DFT results

HSE06, as a correction to r2SCAN+rVV10 gives the (100) surface of K2MgZnAs2 [P-4m2] (remark: about 0.3 eV more on a face of like energy) a surface IP (HSE06) of 3.29 eV and a surface HSE06 electron affinity of 1.78 eV.